Within r²SCAN, Sc3Mg4S8 (C2/m, #12) is found to have a Sc 3d electron count per atom (filled states) of 1.7, a S 3p electron count per atom (filled states) of 5.1 and an occupied S 3p band center relative to the Fermi level of -4.42 eV.
Within r²SCAN, PbCuGd (P6_3/mmc, #194) is found to have a Gd 5d electron count per atom (filled states) of 2.1, an occupied Gd 5d band center relative to the Fermi level of -2.23 eV, a Gd 4f electron count per atom (filled states) of 7.0, an occupied Gd 4f band center relative to the Fermi level of -5.80 eV, a Cu 3d electron count per atom (filled states) of 9.7 and an occupied Cu 3d band center relative to the Fermi level of -3.02 eV.
Y8CoSn2 (C2/m) was studied in r²SCAN, where its Sn 5p electron count per atom (filled states) equals 3.2 and its occupied Sn 5p band center relative to the Fermi level equals -2.18 eV.
Within r²SCAN+rVV10, SiN2H4F2 (C2/m, #12) is found to have a Si 3p electron count per atom (filled states) of 1.0, a silicon 3p band centre (filled states only, valence band top at zero) of -4.68 eV, a N 2p electron count per atom (filled states) of 4.4, a nitrogen 2p band centre (filled states only, valence band top at zero) of -4.08 eV, a H 1s electron count per atom (filled states) of 0.4 and a hydrogen 1s band centre (filled states only, valence band top at zero) of -5.73 eV.
Tb2Ni2In (P4/mbm) was studied in r²SCAN, where its In 5p electron count per atom (filled states) equals 2.3 and its occupied In 5p band center relative to the Fermi level equals -2.30 eV.
Within r²SCAN, GaCuTi2 (P4/mmm, #123) is found to have a Ga 4p electron count per atom (filled states) of 2.7 and an occupied Ga 4p band center relative to the Fermi level of -2.87 eV.
mercury(II) hydroxide nitrate (P2_1/c, #14) was studied in r²SCAN+rVV10, where its Hg 5d electron count per atom (filled states) equals 9.8, its mercury 5d band centre (filled states only, valence band top at zero) equals -4.80 eV, its N 2p electron count per atom (filled states) equals 1.8, its nitrogen 2p band centre (filled states only, valence band top at zero) equals -7.75 eV, its H 1s electron count per atom (filled states) equals 0.3 and its hydrogen 1s band centre (filled states only, valence band top at zero) equals -6.59 eV.
InRh2U2 (P4/mbm, #127) was studied in r²SCAN, where its U 6d electron count per atom (filled states) equals 2.7, its occupied U 6d band center relative to the Fermi level equals -2.77 eV, its U 5f electron count per atom (filled states) equals 2.9, its occupied U 5f band center relative to the Fermi level equals -0.81 eV, its Rh 4d electron count per atom (filled states) equals 8.2 and its occupied Rh 4d band center relative to the Fermi level equals -3.00 eV.
C14H20N6NiS4 (P-1, #2) was studied in r²SCAN+rVV10, where its Ni 3d electron count per atom (filled states) equals 8.7, its nickel 3d band centre (filled states only, valence band top at zero) equals -1.94 eV, its C 2p electron count per atom (filled states) equals 2.6, its carbon 2p band centre (filled states only, valence band top at zero) equals -6.47 eV, its N 2p electron count per atom (filled states) equals 3.2 and its nitrogen 2p band centre (filled states only, valence band top at zero) equals -5.56 eV.
GaZnMn (Cmcm, #63) was studied in r²SCAN, where its Ga 4p electron count per atom (filled states) equals 2.9 and its occupied Ga 4p band center relative to the Fermi level equals -4.03 eV.
Within r²SCAN, Pd5TlSb (P4/mmm) is found to have a Sb 5s electron count per atom (filled states) of 1.5, an occupied Sb 5s band center relative to the Fermi level of -10.59 eV, a Sb 5p electron count per atom (filled states) of 3.3 and an occupied Sb 5p band center relative to the Fermi level of -4.30 eV.
Within r²SCAN+U, VPuF6 (C2/m, #12) is found to have a F 2p electron count per atom (filled states) of 5.5 and a fluorine 2p band centre (filled states only, valence band top at zero) of -5.38 eV.
Within r²SCAN, TaLa2N3 (C2/c, #15) is found to have a La 5d electron count per atom (filled states) of 1.6, an occupied La 5d band center relative to the Fermi level of -3.25 eV, a La 4f electron count per atom (filled states) of 0.2, an occupied La 4f band center relative to the Fermi level of -2.75 eV, a Ta 5d electron count per atom (filled states) of 3.0 and an occupied Ta 5d band center relative to the Fermi level of -4.02 eV.
Within r²SCAN, PtSc4C2 (Cmcm, #63) is found to have a Sc 3d electron count per atom (filled states) of 1.7, an occupied Sc 3d band center relative to the Fermi level of -2.29 eV, a Pt 5d electron count per atom (filled states) of 9.1, an occupied Pt 5d band center relative to the Fermi level of -3.74 eV, a C 2p electron count per atom (filled states) of 3.5 and an occupied C 2p band center relative to the Fermi level of -2.00 eV.
C10H23N2O2PS2 (P-1) was studied in r²SCAN+rVV10, where its O 2p electron count per atom (filled states) equals 4.6, its oxygen 2p band centre (filled states only, valence band top at zero) equals -4.89 eV, its N 2p electron count per atom (filled states) equals 3.8, its nitrogen 2p band centre (filled states only, valence band top at zero) equals -5.79 eV, its S 3p electron count per atom (filled states) equals 4.5 and its sulfur 3p band centre (filled states only, valence band top at zero) equals -1.30 eV.
Within r²SCAN+rVV10, Au3Y8Te4Se (R-3m, #166) is found to have an Y 4d electron count per atom (filled states) of 2.1, an occupied Y 4d band center relative to the Fermi level of -2.71 eV, an Au 5d electron count per atom (filled states) of 9.5, an occupied Au 5d band center relative to the Fermi level of -5.29 eV, a Te 5s electron count per atom (filled states) of 1.6 and an occupied Te 5s band center relative to the Fermi level of -12.32 eV.
SnTl2MnPo4 (I-42m, #121) was studied in r²SCAN+rVV10, where its Sn 5s electron count per atom (filled states) equals 1.5, its tin 5s band centre (filled states only, valence band top at zero) equals -7.52 eV, its Sn 5p electron count per atom (filled states) equals 2.3, its tin 5p band centre (filled states only, valence band top at zero) equals -3.77 eV, its Po 6p electron count per atom (filled states) equals 4.3 and its polonium 6p band centre (filled states only, valence band top at zero) equals -2.09 eV.
GdIrGe2 (Immm) was studied in r²SCAN, where its Ge 4s electron count per atom (filled states) equals 1.4, its occupied Ge 4s band center relative to the Fermi level equals -8.97 eV, its Ge 4p electron count per atom (filled states) equals 2.7 and its occupied Ge 4p band center relative to the Fermi level equals -3.39 eV.
Within r²SCAN, Al3TiZr2 (P6_3/mmc, #194) is found to have a Zr 4d electron count per atom (filled states) of 3.1, an occupied Zr 4d band center relative to the Fermi level of -1.51 eV, a Ti 3d electron count per atom (filled states) of 2.9, an occupied Ti 3d band center relative to the Fermi level of -1.36 eV, an Al 3p electron count per atom (filled states) of 2.4 and an occupied Al 3p band center relative to the Fermi level of -2.97 eV.
Sn2BiBa3O9 (P-3m1, #164) was studied in r²SCAN, where its Sn 5s electron count per atom (filled states) equals 0.6, its occupied Sn 5s band center relative to the Fermi level equals -7.69 eV, its Sn 5p electron count per atom (filled states) equals 0.9, its occupied Sn 5p band center relative to the Fermi level equals -5.18 eV, its O 2p electron count per atom (filled states) equals 5.1 and its occupied O 2p band center relative to the Fermi level equals -3.26 eV.
Within r²SCAN, In4Au2Y (P2_1/m, #11) is found to have an Y 4d electron count per atom (filled states) of 2.1, an occupied Y 4d band center relative to the Fermi level of -2.59 eV, an Au 5d electron count per atom (filled states) of 9.5, an occupied Au 5d band center relative to the Fermi level of -5.44 eV, an In 5s electron count per atom (filled states) of 1.2 and an occupied In 5s band center relative to the Fermi level of -5.97 eV.
Within r²SCAN+rVV10, InMg2TlCl6 (C2/c, #15) is found to have a Cl 3p electron count per atom (filled states) of 5.7 and a chlorine 3p band centre (filled states only, valence band top at zero) of -2.93 eV.
Within r²SCAN, Sc2ZrZn (Imm2) is found to have a Sc 3d electron count per atom (filled states) of 1.9, an occupied Sc 3d band center relative to the Fermi level of -1.20 eV, a Zr 4d electron count per atom (filled states) of 3.4, an occupied Zr 4d band center relative to the Fermi level of -1.23 eV, a Zn 3d electron count per atom (filled states) of 9.9 and an occupied Zn 3d band center relative to the Fermi level of -7.22 eV.
Ru2NbTi (P4/mmm, #123) was studied in r²SCAN, where its Ti 3d electron count per atom (filled states) equals 2.7, its occupied Ti 3d band center relative to the Fermi level equals -3.12 eV, its Nb 4d electron count per atom (filled states) equals 4.1, its occupied Nb 4d band center relative to the Fermi level equals -3.29 eV, its Ru 4d electron count per atom (filled states) equals 7.3 and its occupied Ru 4d band center relative to the Fermi level equals -3.42 eV.
TlAs4O6I (P6/mmm, #191) was studied in r²SCAN+rVV10, where its As 4p electron count per atom (filled states) equals 1.8, its arsenic 4p band centre (filled states only, valence band top at zero) equals -4.91 eV, its O 2p electron count per atom (filled states) equals 4.8, its oxygen 2p band centre (filled states only, valence band top at zero) equals -4.34 eV, its I 5p electron count per atom (filled states) equals 5.5 and its iodine 5p band centre (filled states only, valence band top at zero) equals -1.45 eV.
ZrTaCu (P4/nmm) was studied in r²SCAN, where its Zr 4d electron count per atom (filled states) equals 3.2, its occupied Zr 4d band center relative to the Fermi level equals -1.94 eV, its Ta 5d electron count per atom (filled states) equals 4.1, its occupied Ta 5d band center relative to the Fermi level equals -1.64 eV, its Cu 3d electron count per atom (filled states) equals 9.7 and its occupied Cu 3d band center relative to the Fermi level equals -3.33 eV.
Sr6MgAg (I4/mmm) was studied in r²SCAN, where its Ag 4d electron count per atom (filled states) equals 9.9 and its occupied Ag 4d band center relative to the Fermi level equals -4.54 eV.
Al2ZrSc (Cmmm, #65) was studied in r²SCAN, where its Sc 3d electron count per atom (filled states) equals 1.9, its occupied Sc 3d band center relative to the Fermi level equals -1.62 eV, its Zr 4d electron count per atom (filled states) equals 3.2, its occupied Zr 4d band center relative to the Fermi level equals -1.76 eV, its Al 3p electron count per atom (filled states) equals 2.3 and its occupied Al 3p band center relative to the Fermi level equals -2.59 eV.
PdTa2Se7 (C2/m, #12) was studied in r²SCAN+rVV10, where its Pd 4d electron count per atom (filled states) equals 8.8, its occupied Pd 4d band center relative to the Fermi level equals -3.98 eV, its Ta 5d electron count per atom (filled states) equals 3.7, its Se 4p electron count per atom (filled states) equals 4.3 and its occupied Se 4p band center relative to the Fermi level equals -3.42 eV.
BaSr2MoN4 (Pmn21) was studied in r²SCAN, where its Ba 5p electron count per atom (filled states) equals 5.9, its barium 5p band centre (filled states only, valence band top at zero) equals -12.03 eV, its Mo 4d electron count per atom (filled states) equals 4.0, its molybdenum 4d band centre (filled states only, valence band top at zero) equals -3.10 eV, its N 2p electron count per atom (filled states) equals 4.4 and its nitrogen 2p band centre (filled states only, valence band top at zero) equals -1.63 eV.
Ho2Co3Ge5 (C2/c) was studied in r²SCAN, where its Ho 5d electron count per atom (filled states) equals 2.3, its occupied Ho 5d band center relative to the Fermi level equals -3.21 eV, its Co 3d electron count per atom (filled states) equals 8.0, its occupied Co 3d band center relative to the Fermi level equals -1.90 eV, its Ge 4s electron count per atom (filled states) equals 1.4 and its occupied Ge 4s band center relative to the Fermi level equals -9.20 eV.
Within r²SCAN+rVV10, RuLa2Se (P4mm, #99) is found to have a La 5d electron count per atom (filled states) of 2.0, an occupied La 5d band center relative to the Fermi level of -2.54 eV, a La 4f electron count per atom (filled states) of 0.3, an occupied La 4f band center relative to the Fermi level of -1.79 eV, a Ru 4d electron count per atom (filled states) of 7.4 and an occupied Ru 4d band center relative to the Fermi level of -1.78 eV.